Computed values

orthorhombic BeSiN2 [Pna21], ion: Cu, by: interstitial, directions: 1 by a search for hops corrected in HSE06 (with a learned potential, which alone relaxed some or all structures) => E_m (Cu_i, lowest-barrier path, HSE06) 0.54 eV